CaGa3(BO3)4 (space group #155) by r2SCAN => N(EF) 0.20 per eV per atom
RhPd4Pt15 (space group #123) by r2SCAN => N(EF) 1.51 per eV per atom